Simulation summary

DFT-r2SCAN run on Th2CSb [R-3m] finished: unit cell volume (hexagonal axes) = 302.3 Å³, number of formula units Z = 3, volume per atom = 25.19 Å³
DFT-r2SCAN run on CuTiVO6 [P2_1] finished: unit cell volume = 180.4 Å³, number of formula units Z = 2, volume per atom = 10.02 Å³
PBE+D3(BJ) run on zinc monoxide [P4/nmm] finished: unit cell volume (Z = 2) = 53.91 Å³
DFT-PBEsol run on sodium indate [R-3m] finished: unit cell volume (hexagonal axes, Z = 3) = 149.5 Å³